{"formula": "tetragonal GaCd₂CuSe₄", "sg": "No. 121", "xc": "HSE06 with spin-orbit coupling where it matters, at 300 K", "density-of-states mass of the holes in HSE06 [mₑ]": 1.23}
{"formula": "tetragonal MgGeAs₂ (magnesium germanium diarsenide)", "sg": "No. 122", "xc": "HSE06 with spin-orbit coupling where it matters, at 300 K", "density-of-states mass of the holes in HSE06 [mₑ]": 0.31}